formula & space group & functional & remark & Pugh's ratio B/G & P-wave velocity V$_{P}$ [km s⁻¹] & transverse elastic wave velocity v$_{t}$ [km s⁻¹] & average speed of sound [km s⁻¹] & Debye temp. [K] & κ$_{min}$ [W/m-K] \\
\hline
MgNi$_{2}$Y$_{2}$ & Cmmm, orthorhombic & DFT (r2SCAN) & metallic, and in good metals electrons carry most of the heat & 2.28 & 4.52 & 2.38 & 2.66 & 288 & 0.68 \\